Calculated properties

- Au$_2$Sn (P6$_3$/mmc): PET-OMAD-S (machine-learned potential) unit cell volume 117.6 Å³, number of atoms in the cell 6
- Rb$_2$Li$_4$PSb (Pmm2): HISS+SOC unit cell volume 210.5 Å³, number of atoms in the cell 8, volume per atom 26.32 Å³